- tetragonal Be2TeS (#115): rSCAN unit cell volume 73.18 Å³, number of formula units Z 1